DFT results

Task: estimate the DFT (r2SCAN) result for ordered Sn<sub>2.5</sub>Si<sub>0.5</sub>C<sub>2</sub> (Cm, no. 8) (P = 4 GPa).
Answer: density of states within about 0.2 eV of the Fermi level 0.310 states/eV per atom

Q: What does DFT (PBEsol) give for Ni2AgIn4 (R-3m)?
A: The density of states within about 0.2 eV of the Fermi level is 0.474 states/eV per atom, the shear modulus (Hill average) is 27.99 GPa, the Young's modulus (Hill average) is 75.76 GPa, the elastic constant C11 is 113.7 GPa, the elastic constant C12 is 71.93 GPa and the elastic constant C13 is 69.67 GPa.

Q: What does AM05 give for BaSnZnSb2 (Cmc21)?
A: The density of states within about 0.2 eV of the Fermi level is 0.108 states/eV per atom.

Measurements on unstrained MnNi3 (Pm-3m) find an ordered moment of 3.18 μB (for Mn, ordered alloy, average Mn moment).
Q: What does rVV10+SOC give for L12 MnNi<sub>3</sub> (Pm-3m, no. 221) (uniaxial [110] strain of +1%)?
A: The density of states within about 0.2 eV of the Fermi level is 1.057 states/eV per atom, the largest spin moment on one atom is 3.125 μB and the largest orbital moment on one atom, in size is 0.027 μB.

Q: What does hybrid DFT (HSE06) give for As2 Au1 Pt1 (P-3m1, no. 164)?
A: The density of states within about 0.2 eV of the Fermi level is 0.329 states/eV per atom and the mean Fermi velocity is 7.514 10⁵ m/s.

Q: What does hybrid DFT (HSE06) give for Al4 Rh1 Sc1 Sn1 (P4/mmm, no. 123) (cell parameters taken from ScRhGaAl<sub>4</sub>)?
A: The density of states within about 0.2 eV of the Fermi level is 0.240 states/eV per atom, the shear modulus (Hill average) is 66.39 GPa, the Young's modulus (Hill average) is 171.1 GPa, the elastic constant C11 is 260.0 GPa, the elastic constant C12 is 64.54 GPa and the elastic constant C13 is 76.69 GPa.

Task: estimate the DFT (PBEsol) result for Ti2VRuN4 (P-6m2).
Answer: density of states within about 0.2 eV of the Fermi level 0.316 states/eV per atom

Q: What does DFT (LDA) give for AuAg5 (P4/mmm)?
A: The density of states within about 0.2 eV of the Fermi level is 0.281 states/eV per atom.

Task: estimate the DFT (r2SCAN) result for a film, in (100) orientation, of Mo1 V3 (approx. thickness: 9 Å, orientation: {100} (parent cubic basis), substitution: Cr for outermost V) (remark: doubtful).
Answer: density of states within about 0.2 eV of the Fermi level 0.881 states/eV per atom, spin polarisation near the Fermi level 8.10 % and largest spin moment on one atom 3.207 μB

Q: What does DFT (PBEsol) give for Cu5 S1 Sc1 (P4/mmm, no. 123) (cell parameters taken from ScPd<sub>5</sub>S)?
A: The density of states within about 0.2 eV of the Fermi level is 0.509 states/eV per atom.

Q: What does DFT (LDA) give for Ir2 Ta1 W3 (Cmmm, no. 65)?
A: The density of states within about 0.2 eV of the Fermi level is 0.469 states/eV per atom.

Q: What does PBEsol+SOC give for L21 MnCo<sub>2</sub>Al (under biaxial strain of +2.4% in the (111) plane, other dimensions fixed)?
A: The density of states within about 0.2 eV of the Fermi level is 0.623 states/eV per atom, the largest spin moment on one atom is 2.723 μB and the largest orbital moment on one atom, in size is 0.017 μB.

Task: estimate the HISS result for the (100) face of Au2 Pd6 Zr1 (C2/m, no. 12) (12.6 Å thick film).
Answer: density of states within about 0.2 eV of the Fermi level 0.253 states/eV per atom

Q: What does DFT (r2SCAN) give for Co1 Ni2 Zn3 Zr3 (P-62m, no. 189)?
A: The density of states within about 0.2 eV of the Fermi level is 0.733 states/eV per atom, the spin polarisation near the Fermi level is -0.07 % and the largest spin moment on one atom is 0.941 μB.

Task: estimate the WC result for Cr2B (I4/mcm) (-2% biaxial strain in the (001) plane).
Answer: density of states within about 0.2 eV of the Fermi level 0.823 states/eV per atom

Q: What does GAM give for HfTiMoPd (P4mm)?
A: The density of states within about 0.2 eV of the Fermi level is 0.730 states/eV per atom, the mean Fermi velocity is 3.657 10⁵ m/s, the shear modulus (Hill average) is 72.51 GPa, the Young's modulus (Hill average) is 187.6 GPa, the elastic constant C11 is 246.0 GPa and the elastic constant C12 is 114.5 GPa.